Simulation summary

According to LDA+U, AuInO₂ (R3̄m, No. 166) has a unit cell volume (hexagonal axes) of 170.8 Å³, a number of formula units Z of 3 and a volume per atom of 14.23 Å³.